First-principles data

Compound; Space group; System; Theory; Molar heat capacity at constant volume at 298 K (harmonic, r²SCAN) [J/(mol K)]; observed
ScAl2CON; P63mc; -; r2SCAN, harmonic, at constant volume; 100.2; -
triclinic CsNb4O10; P-1; -; r2SCAN, harmonic, at constant volume; 291; -
orthorhombic Ag4BaTe3; Cmcm; element: Te; r2SCAN+rVV10, harmonic, at constant volume; 196.8; -
cubic ordered In0.875Al0.125As; F-43m; -; r2SCAN+rVV10, harmonic, at constant volume; 47.0; -
cubic zinc thiogallate (ZnGa2S4); Fd-3m; -; r2SCAN, harmonic, at constant volume; 157.5; ZnGa2S4 (phase not stated): heat capacity = 164.6 J/(mol K) (300 K, smoothed values)
orthorhombic HfN3Y2; Immm; -; r2SCAN, harmonic, at constant volume; 121.2; -
tetragonal BeGa2O4; I-42d; -; r2SCAN, harmonic, at constant volume; 116.9; -
orthorhombic NZnZr2; Cmcm; -; r2SCAN, harmonic, at constant volume; 86.8; -